{"compound": "CuAu-I ordered In0.5Ga0.5As", "space_group": "P-4m2", "method": "HSE06 hybrid DFT", "unit cell volume (4 atoms) [Å³]": 102.4}
{"compound": "Cr3PdN", "space_group": "Pm-3m", "method": "DFT (PBEsol)", "unit cell volume [Å³]": 54.27, "number of formula units Z": 1}
{"compound": "NaAg3HfTe4", "space_group": "P-43m", "method": "r2SCAN meta-GGA", "unit cell volume (Z = 1) [Å³]": 292.9}
{"compound": "B2 LaSb", "method": "MACE-MPA-0 (machine-learned potential)", "unit cell volume (2 atoms) [Å³]": 62.72}